DFT results

## Ta2WMo in P4/mmm
r2SCAN results
average Bader volume of Ta: 15.1 Å^3
average Bader volume of W: 19.1 Å^3
average Bader volume of Mo: 17.6 Å^3

## trigonal TiCdTeO₆ in P-31c, #163
r2SCAN results
average Bader volume of Cd: 14.7 Å^3
average Bader volume of Ti: 6.9 Å^3
average Bader volume of Te: 8.5 Å^3
average Bader volume of O: 13.5 Å^3